| Crystal | Symmetry | Functional | Result |
|---|---|---|---|
| CsDySe<sub>2</sub> | No. 166 | r²SCAN | volume of the conventional unit cell (hexagonal axes, 12 atoms) 389.5 Å³; volume per atom 32.46 Å³ |
| Zr<sub>5</sub>GaBi | No. 11 | r²SCAN | volume of the unit cell (Z = 4) 632.5 Å³; volume per atom 22.59 Å³ |
| γ-Fe2SiO4 | Fd-3m | CHGNet 0.3.0 (machine-learned potential) | unit cell volume (56 atoms) 585.5 Å³ |
| brannerite-type magnesium metavanadate | - | r2SCAN+U | unit-cell volume 202.0 Å³; number of atoms in the cell 18; volume per atom 11.22 Å³ |
| YPd3Sb2 | C2/m | r²SCAN | volume of the conventional unit cell 731.5 Å³; number of atoms in the cell 36 |
| KHgAs | No. 194 | PBEsol | cell volume (6 atoms) 176.3 Å³; volume per atom 29.38 Å³ |
| Ba<sub>2</sub>ZrSnO<sub>6</sub> | No. 123 | MACE-MPA-0 (machine-learned potential) | volume of the conventional unit cell 150.5 Å³; number of atoms in the cell 10 |
| AlAgF<sub>6</sub> | No. 148 | PBEsol | cell volume V (hexagonal axes, 24 atoms) 290.9 Å³ |
| Mn<sub>3</sub>FeAl<sub>11</sub> | No. 1 | r²SCAN | volume of the unit cell (Z = 1) 209.7 Å³ |
| Tl15Sr16AuBr32Cl16 | P2 | r²SCAN | cell volume 2742 Å³; number of atoms in the cell 80; volume per atom 34.27 Å³ |
| W2Ti2CuAl3 | P4mm | LAK | cell volume V 124.3 Å³; number of formula units Z 1 |
| PtPdSi<sub>2</sub> | No. 31 | PBE | cell volume V (8 atoms) 121.7 Å³ |